We ran r2SCAN+rVV10 on zinc metasilicate [Pnma] and found that its ΔE_f is -2.45 eV per atom. When ZnSiO3 (phase not stated) is measured, the formation enthalpy is -2.612 eV/atom (298 K). When CaTi2Pt2 [I4/mmm] is calculated with r²SCAN, the ΔE_f is -0.90 eV per atom. When NaTlCa2Br6 [R3] is calculated with r2SCAN+rVV10, the ΔE_f is -1.91 eV per atom. We ran LDA on CaY2AlO [P4/mmm] and found that its ΔE_f is -1.57 eV per atom. We ran r²SCAN on HfGeS [P4/nmm] and found that its ΔE_f is -1.18 eV per atom. We ran MACE-MPA-0 (machine-learned potential) on Pd3PtAg2S6 [P-3m1] and found that its ΔE_f is -0.26 eV per atom. When MnPt7 [Fm-3m] is calculated with r²SCAN, the ΔE_f is -0.27 eV per atom. When Pt13Te23 [P31m] is calculated with r2SCAN+rVV10, the ΔE_f is -0.39 eV per atom. We ran r²SCAN on NaAgAu2Ti2O6 [C2] and found that its ΔE_f is -1.98 eV per atom. When Cs8Sb2S [Immm] is calculated with r2SCAN+rVV10, the ΔE_f is -0.75 eV per atom. When Pb4Hg2Se4TeS [Cm] is calculated with optB88-vdW, the ΔE_f is -0.33 eV per atom. We ran r²SCAN on YNiIn2 [Cmcm] and found that its ΔE_f is -0.53 eV per atom. When NbW3Mo8 [Cmmm] is calculated with optB88-vdW (remark: doubtful: it includes the strain energy of another functional's geometry), the ΔE_f is -0.02 eV per atom. When ordered InP0.2As0.8 [R3m] is calculated with r²SCAN, the ΔE_f is -0.38 eV per atom. When Fe8Co4Si3Ge [P-43m] is calculated with GGA-PBEsol, the ΔE_f is -0.36 eV per atom. When Au2CuAg5 [I4/mmm] is calculated with r2SCAN+SOC (remark: doubtful: it includes the strain energy of another functional's geometry), the ΔE_f is -0.01 eV per atom. We ran r²SCAN on MnAl2Ge [Cmcm] and found that its ΔE_f is -0.09 eV per atom. When AuAlS2 [Pccm] is calculated with optB88-vdW, the ΔE_f is -0.88 eV per atom. We ran SevenNet-0 (machine-learned potential) on Sc2Ti3N4 [P-3m1] and found that its ΔE_f is -1.70 eV per atom. We ran r²SCAN on Na2PbInF8 [Pmmm] and found that its ΔE_f is -2.68 eV per atom. When YMoMnSi2 [I-4m2] is calculated with r²SCAN, the ΔE_f is -0.58 eV per atom. We ran r2SCANh on titanium disulphide [I4_1md] (spin-restricted) and found that its ΔE_f is -1.52 eV per atom. In the lab, TiS2 (hexagonal, P-3m1) shows a formation enthalpy of -407.1 kJ/mol (298 K). We ran r2SCAN+rVV10 on Co5SnAs2 [Immm] and found that its ΔE_f is 0.00 eV per atom. We ran PET-OMat-S (machine-learned potential) on Rh3In [I4/mmm] and found that its ΔE_f is -0.15 eV per atom. We ran HSE06 on PtPd2Ni6 [C2/m] (remark: doubtful: it includes the strain energy of another functional's geometry) and found that its ΔE_f is -0.20 eV per atom. We ran r²SCAN on Y3Fe7B2 [P6_3/mmc] and found that its ΔE_f is -0.13 eV per atom. When Sr3Sn2VO9 [C2/m] is calculated with r2SCAN+U, the ΔE_f is -2.66 eV per atom. When Pd6CuZn2 [Fmmm] is calculated with r²SCAN, the ΔE_f is -0.35 eV per atom. When Mg2Cu [I4/mcm] is calculated with r²SCAN, the ΔE_f is -0.09 eV per atom. In experiments on Mg2Cu (Fddd), the formation enthalpy is -28.8 kJ/mol (298 K). When Zn3Se2S [P3m1] is calculated with r2SCAN+rVV10, the ΔE_f is -0.87 eV per atom. We ran r2SCAN+rVV10 on CsK2Sn2Br7 [Imm2] and found that its ΔE_f is -1.40 eV per atom. When Ba4MgO5 [I4/m] is calculated with r²SCAN, the ΔE_f is -2.61 eV per atom.